Simulation summary

tetragonal Ti2V5Al (P4/mmm, No. 123)
functional: r²SCAN
unit cell volume: 122.2 Å³
number of formula units Z: 1